{"formula": "MgNi2Ge", "sg": "P63/mmc", "xc": "r²SCAN", "magnesium electric field gradient (Vzz) [×10²¹ V/m²]": -0.99, "asymmetry parameter of the electric field gradient at Mg": 0.00, "magnitude of the Mg quadrupole coupling constant [MHz]": 4.78, "highest nuclear quadrupole resonance frequency of magnesium [MHz]": 1.43, "nickel electric field gradient (Vzz) [×10²¹ V/m²]": -2.12, "asymmetry parameter of the electric field gradient at Ni": 0.00}
{"formula": "Ra₂OI₂", "sg": "Ibam", "xc": "r²SCAN+rVV10", "formation energy per atom [eV atom⁻¹]": -2.40}
{"formula": "Ni₂RhTe₄", "sg": "P-1", "xc": "r²SCAN", "average net Bader charge per Ni atom [e]": 0.07, "average net Bader charge per Rh atom [e]": -0.17, "average net Bader charge per Te atom [e]": 0.01}
{"formula": "Fr₂TlGaCl₆", "sg": "Fm-3m", "xc": "r²SCAN+rVV10 shifted to the HSE06 gap", "photon energy at which the direct absorption coefficient reaches 10 μm⁻¹ [eV]": 4.02, "optical absorption coefficient for vertical transitions at a wavelength of 589 nm [per μm]": 0.00, "ideal solar cell efficiency for a 0.5 μm thick absorber with direct absorption only [%]": 0.0}
{"formula": "CaLaPd5Sn2", "sg": "P4/mmm", "xc": "r²SCAN", "magnitude of the La quadrupole coupling constant [MHz]": 14.7, "highest nuclear quadrupole resonance frequency of lanthanum [MHz]": 3.15, "tin electric field gradient (Vzz) [×10²¹ V/m²]": 8.36, "asymmetry parameter of the electric field gradient at Sn": 0.00}
{"formula": "Ag2Se", "sg": "Pnma", "case": "electrons", "xc": "HSE06 with spin–orbit coupling", "thermoelectric power (TEP) at 300 K with doping of 1e+18 per cubic centimetre [μV K⁻¹]": -372, "thermoelectric power (TEP) at 300 K with doping of 1e+19 per cubic centimetre [μV K⁻¹]": -184, "thermoelectric power (TEP) at 300 K with doping of 1e+20 per cubic centimetre [μV K⁻¹]": -45}
{"formula": "Pt₂Ni₃Pb₄", "sg": "P3m1", "case": "under biaxial strain of -0.75% in the (0001) plane", "xc": "r²SCAN", "perpendicular strain ε⊥ along the (0001) normal [%]": 0.534}
{"formula": "Hf₂TiS₄Se₂", "sg": "Cm", "xc": "N12", "remark": "doubtful", "⟨ε∞⟩": 12.90, "n∞ (orientational average)": 3.592}
{"formula": "Eu₅Sn₃S₁₂", "sg": "Pmc2₁", "xc": "r²SCAN", "partial DOS of Eu 5d states at EF per eV and Eu atom": 0.049, "partial DOS of Eu 4f states at EF per eV and Eu atom": 3.92, "partial DOS of Sn 5s states at EF per eV and Sn atom": 0.008, "partial DOS of Sn 5p states at EF per eV and Sn atom": 0.006, "partial DOS of S 3p states at EF per eV and S atom": 0.082}
{"formula": "KCrP₂O₅S₂", "sg": "C2", "xc": "r²SCAN", "average net Bader charge per K atom [e]": 0.87, "average net Bader charge per Cr atom [e]": 1.77, "average net Bader charge per P atom [e]": 3.43, "average net Bader charge per O atom [e]": -1.51, "average net Bader charge per S atom [e]": -0.98}
{"formula": "CrV(PO4)2", "sg": "P1", "xc": "r²SCAN+U shifted to the HSE06 gap", "index of refraction at 61° to the a-axis for a wavelength of 589 nm": 1.87, "n(589 nm) at 55° from c": 1.88, "index of refraction at 29° to the a-axis for a wavelength of 589 nm": 1.92}
{"formula": "La₃Re₂O₁₀", "sg": "C2/m", "xc": "r²SCAN", "√⟨u²⟩ per Cartesian component for La at 298 K [Å]": 0.080, "√⟨u²⟩ per Cartesian component for Re at 298 K [Å]": 0.060, "√⟨u²⟩ per Cartesian component for O at 298 K [Å]": 0.088}
{"formula": "TlSrMoF6", "sg": "P-31c", "xc": "r²SCAN+U", "molybdenum electric field gradient (Vzz) [×10²¹ V/m²]": 2.12, "asymmetry parameter of the electric field gradient at Mo": 0.00, "magnitude of the Mo quadrupole coupling constant [MHz]": 1.13, "highest nuclear quadrupole resonance frequency of molybdenum [MHz]": 0.339, "fluorine electric field gradient (Vzz) [×10²¹ V/m²]": 6.98, "asymmetry parameter of the electric field gradient at F": 0.25}
{"formula": "ordered Ba₁.₅Ca₀.₅CoO₄", "sg": "P-3m1", "xc": "MS-B86bl", "remark": "not the ground state", "maximum atom-resolved spin moment [μ_B]": 3.083}
{"formula": "Tl₂MnCl₂F₂", "sg": "I4/mmm", "xc": "r²SCAN+U+rVV10", "effective hole mass parallel to the ab plane [m0]": 0.58, "m*h,∥c [m0]": 4.6}
{"formula": "ScHf₂Pt₉", "sg": "P4/mmm", "xc": "SOGGA", "average DOS within approximately ±0.4 eV of the Fermi level [states/eV per atom]": 0.364}
{"formula": "HfZr₂Pt₉", "sg": "P4/mmm", "xc": "r²SCAN", "interband contribution to ε2 at 3 eV": 33, "interband contribution to ε2 at 5 eV": 10}
{"formula": "Fe2IrBr8", "sg": "Cm", "xc": "HSE06", "maximum magnitude of the atomic-sphere moment μ(Fe) [μ_B]": 3.88, "maximum magnitude of the atomic-sphere moment μ(Br) [μ_B]": 0.19}
{"formula": "Rh₂CoAl", "sg": "Fm-3m", "case": "(110)-oriented surface, 4.2 Å thin film", "xc": "rMS-RPBEl", "average DOS within approximately ±0.2 eV of the Fermi level [states/eV per atom]": 0.768, "spin polarization P close to the Fermi level [%]": -49.18, "maximum atom-resolved spin moment [μ_B]": 2.167}
{"formula": "ML ZrS₃ in contact with Bi(0001)", "xc": "r²SCAN+rVV10", "work per unit area to rigidly separate the interface [J/m²]": 0.303, "interlayer spacing at the contact [Å]": 3.29, "contact work function [eV]": 4.07, "change in vacuum level upon adsorption of the 2D material [eV]": 0.680}
{"formula": "CrMoSe₄", "sg": "P-6m2", "case": "at 300 kelvin", "xc": "r²SCAN+rVV10", "50% thermal conductivity accumulation frequency at 100 nm grain size [cm⁻¹]": 82, "90% thermal conductivity accumulation frequency at 100 nm grain size [cm⁻¹]": 129}
{"formula": "CaCdCu4O6", "sg": "Pmm2", "case": "+1.5% biaxial strain in the (100) plane", "xc": "PET-OMAD-S (machine-learned potential)", "lowest zone-center optical phonon frequency (negative if imaginary) [cm⁻¹]": 70.01}
{"formula": "AgSnGaF₆", "sg": "P3", "xc": "HSE06", "calculated direct gap Eg,dir [eV]": 5.226}
{"formula": "FeNi", "sg": "I4₁/amd", "xc": "r²SCAN", "density ρ [g/cm^3]": 8.46, "energy above the lowest-energy combination of other phases [meV per atom]": 47, "cohesion energy [eV atom⁻¹]": 4.71, "N(EF) [per eV per atom]": 0.82, "measured": "FeNi (tetrataenite, P4/mmm): density 8.28 g/cm³"}